r2SCAN+rVV10 with HSE06 band edges run on cubic RbF(100) on an orthorhombic BaTiO3(100) substrate, coincidence cell 2 finished: valence-band offset (film minus the substrate) = -2.76 eV, conduction-band offset (film minus the substrate) = 1.47 eV
r2SCAN+rVV10 with HSE06 band edges run on P21/c SrNb2O6(010) on F-43m GaAs(110) finished: valence-band offset (film minus the substrate) = -3.58 eV, conduction-band offset (film minus the substrate) = -0.377 eV